{"compound": "cubic praseodymium arsenide (PrAs)", "space_group": "Fm-3m", "method": "BLYP", "unit-cell edge length a [angstrom]": 6.195, "experiment": "a = 6 Å (NaCl type (B1))"}
{"compound": "monoclinic Rh2Al8Ge", "space_group": "C2/m", "method": "r2SCAN meta-GGA", "Im ε_inter at ħω = 3 eV": 25, "Im ε_inter at ħω = 5 eV": 9.5}